HSE06 run on AgCuAl2S4 (space group I-42m), (102) surface, ending in S over AgCuAl2S2, from the bulk band edges finished: E_vac − E_VBM = 6.27 eV
r²SCAN run on Ca3PdAu8 (space group R3m) finished: total DOS at the Fermi energy calculated with SOC = 0.39 per eV per atom